Computed values

compound  space group  theory  remark  result
KEuPSe4  P2_1/m  PBE0  -  volume of the conventional unit cell (Z = 2) 433.6 Å³
HfV2O6  Pbcn  r²SCAN+U  -  unit cell volume 367.2 Å³; number of atoms in the cell 36
IrNiSn4  P4/mmm  DFT-PBEsol  -  volume of the conventional unit cell 123.1 Å³; number of formula units Z 1; volume per atom 20.51 Å³
LiTiRhPb  F-43m  DFT-PBEsol  -  cell volume 252.1 Å³; number of formula units Z 4
WO2S  P4/mmm  DFT-PBE  -  unit cell volume (Z = 1) 69.50 Å³
RbAuSe2  Pmmm  DFT-HSE06  -  unit-cell volume (Z = 1) 131.1 Å³; volume per atom 32.78 Å³
BaAg2S2  I4/mmm  r²SCAN-L  -  volume of the conventional unit cell (10 atoms) 227.9 Å³; volume per atom 22.79 Å³
YTiGe  P4/nmm  r²SCAN+rVV10  -  unit cell volume (6 atoms) 125.3 Å³; volume per atom 20.89 Å³
Cu2ZnSiS3Te  Cm  r²SCAN+rVV10  -  unit cell volume 313.3 Å³; number of atoms in the cell 16
InI  Immm  r²SCAN+rVV10  -  unit cell volume 323.3 Å³; number of atoms in the cell 8
NbNF2  P2_1/c  r²SCAN+rVV10  -  unit cell volume 402.6 Å³; number of atoms in the cell 32; volume per atom 12.58 Å³
Cr3Fe5  Cmmm  PET-OMat-S (machine-learned potential)  -  cell volume V 175.2 Å³; number of atoms in the cell 16
Li2Hg2PSb  R3m  PET-MAD-S 1.6 (machine-learned potential)  -  cell volume V (hexagonal axes) 397.0 Å³; number of formula units Z 3; volume per atom 22.05 Å³
ScPoBr  Pmmn  r²SCAN+D4  -  unit-cell volume 192.5 Å³; number of formula units Z 2
V5Cr  P4/mmm  DFT-HSE06  -  conventional cell volume (6 atoms) 76.22 Å³; volume per atom 12.70 Å³
P4OS4  P2_1  r²SCAN+D4  -  cell volume (18 atoms) 396.0 Å³
B2 NiO  -  SCAN+rVV10  not the ground state  conventional cell volume (2 atoms) 17.15 Å³
HfPt  P4/nmm  DFT-HSE06  -  conventional cell volume 75.80 Å³; number of atoms in the cell 4
TlInP2  R3m  DFT-PBE  -  volume of the unit cell (hexagonal axes) 329.8 Å³; number of atoms in the cell 12
Sc4SiTe4  I4/m  DFT-r2SCAN  -  cell volume 493.4 Å³; number of atoms in the cell 18; volume per atom 27.41 Å³
PbSnO3  R3c  DFT-r2SCAN  -  unit cell volume (hexagonal axes) 410.6 Å³; number of formula units Z 6
Ba3Sn2  P4/mbm  r²SCAN+rVV10  -  cell volume 422.5 Å³; number of formula units Z 2
LaNiBC  P41  DFT-PBE  -  unit cell volume (16 atoms) 231.5 Å³
seligmannite (PbCuAsS3)  -  optB86b-vdW  -  conventional cell volume 538.1 Å³; number of formula units Z 4; volume per atom 22.42 Å³
tetragonal VIr  -  DFT-HSE06  -  unit-cell volume (Z = 1) 26.86 Å³
TiMn3Ir4  Cmmm  SCAN  -  unit cell volume (16 atoms) 218.2 Å³
Sr2CdPb  Fm-3m  DFT-r2SCAN  -  unit cell volume 537.0 Å³; number of atoms in the cell 16
MnV5O6  Pmm2  r²SCAN+U  -  conventional cell volume (12 atoms) 121.9 Å³
BiSeBr  P2_1/m  r²SCAN+D3(BJ)-ATM  -  unit cell volume 194.0 Å³; number of atoms in the cell 6
Ga4PAs2Sb  I-4  DFT-r2SCAN  -  unit cell volume 375.8 Å³; number of formula units Z 2
HfSnS4  P-3m1  optB88-vdW  -  unit-cell volume (Z = 1) 136.7 Å³
Sr2NCl  R-3m  DFT-PBE  -  unit-cell volume (hexagonal axes) 282.8 Å³; number of atoms in the cell 12; volume per atom 23.57 Å³